Computed values

PtP<sub>2</sub>O<sub>7</sub> (space group P-1, #2) by DFT (r2SCAN) → E above hull 0.0 meV atom⁻¹, energy of cohesion 5.00 eV per atom, density 4.96 g cm⁻³, DFT+SOC formation energy -1.782 eV per atom; vs measured: PtP2O7 (phase not stated): density 4.85 g/cm³
BaGeWO<sub>6</sub> (space group P-31c, #163) by DFT (r2SCAN) → E above hull 82 meV atom⁻¹, energy of cohesion 5.88 eV per atom, density 6.21 g cm⁻³, DFT+SOC formation energy -2.435 eV per atom
BiNiO(AsO4) (space group P-1) by the RPA on the spins' coupling (on r2SCAN+U's orbitals) (remark: too small to rank the orders) → RPA energy difference ΔE = E(AFM) − E(FM) -3 meV per magnetic atom
filled skutterudite LaRu4As12 (space group Im-3) by DFT (r2SCAN) → plasma frequency ω<sub>p</sub> 1.67 eV, root-mean-square Fermi velocity 1.99 ×10⁵ m/s, electrical resistivity times electron MFP 40.2 ×10⁻¹⁶ Ω m²
(ClF)(Cl<sub>2</sub>)<sub>2</sub> (space group Cm, #8) by r2SCAN+rVV10 shifted to the HSE06 gap → optical absorption edge at 1 μm⁻¹ (direct transitions only) 4.09 eV, theoretical onset energy in excess of the band gap E<sub>g</sub> 0.20 eV, optical absorption edge at 10 μm⁻¹ (direct transitions only) 4.14 eV, direct absorption coefficient at 589 nm 0.00 per μm, ideal solar cell efficiency for a 0.5 μm thick absorber with direct absorption only 0.0 %
K<sub>3</sub>CeNp<sub>2</sub>S<sub>6</sub> (space group C2/m, #12) by r2SCAN+rVV10 → average Bader volume of K 21.1 Å3, average Bader volume of Ce 20.6 Å3, average Bader volume of Np 21.4 Å3, average Bader volume of S 33.6 Å3
La<sub>5</sub>Si<sub>2</sub>Bi<sub>2</sub> (space group Cmce, #64) by r2SCAN+rVV10 → DOS at the Fermi level 0.69 per eV per atom
LaBiO<sub>4</sub> (space group C2/c, #15), O<sub>i</sub> defect, in equilibrium with the phases into which the crystal would decompose by r2SCAN with HSE06 band edges (remark: further charges may be stable) → formation energy E<sub>f</sub> of the defect with charge 0 for a Fermi level at the top of the valence band 1.22 eV, formation energy E<sub>f</sub> of the defect with charge -1 for a Fermi level at the top of the valence band 3.54 eV, formation energy E<sub>f</sub> of the defect with charge -2 for a Fermi level at the top of the valence band 6.04 eV
UOs2 (space group P63/mmc) by DFT (r2SCAN) → magnetization M 0.57 μ_B/atom
K<sub>3</sub>Sr<sub>2</sub>PaTe<sub>6</sub> (space group C2/m, #12) by r2SCAN+rVV10 → theoretical band gap 1.49 eV
MnFeAl<sub>12</sub> (space group Amm2, #38) by DFT (r2SCAN) → second-order elastic constant C<sub>11</sub> 170 GPa, second-order elastic constant C<sub>12</sub> 46.9 GPa, second-order elastic constant C<sub>13</sub> 77.0 GPa, second-order elastic constant C<sub>22</sub> 240 GPa, second-order elastic constant C<sub>23</sub> 33.4 GPa, second-order elastic constant C<sub>33</sub> 217 GPa
TiMoTe3F (space group P3m1) by hybrid DFT (HSE06) → theoretical band gap 0.83 eV
La<sub>2</sub>Ir<sub>4</sub>InSb<sub>3</sub> (space group P-4m2, #115) by DFT (r2SCAN) → unscreened Drude ħω_p 3.39 eV, lowest unscreened intraband plasma energy over electric-field directions 2.72 eV, energy of the lowest plasmon mode 15.79 eV, solar absorptance of an opaque sample 50 %, VLT (10 nm film) 29 %, hyperbolic bandwidth 0.00 eV
Co(IO3)2 (space group P21) by DFT (r2SCAN) → second-order elastic constant C<sub>11</sub> 100 GPa, second-order elastic constant C<sub>12</sub> 24.9 GPa, second-order elastic constant C<sub>13</sub> 39.6 GPa, second-order elastic constant C<sub>22</sub> 28.5 GPa, second-order elastic constant C<sub>23</sub> 33.0 GPa, second-order elastic constant C<sub>33</sub> 100 GPa
Zr<sub>2</sub>InN (space group R-3m, #166) by DFT (r2SCAN) → SC transition temperature (mu star = 0.10) 1.7 K, SC transition temperature (mu star = 0.16) 0.37 K
Nb<sub>4</sub>VNi<sub>4</sub>P<sub>4</sub> (space group I4/m, #87) by DFT (r2SCAN) → absolute value of the nuclear quadrupole coupling constant of vanadium 2.39 MHz, max. NQR freq. (V) 0.511 MHz, V<sub>zz</sub>(Ni) -2.45 ×10²¹ V/m², η<sub>Q</sub>(Ni) 0.46, absolute value of the nuclear quadrupole coupling constant of nickel 9.61 MHz, max. NQR freq. (Ni) 4.97 MHz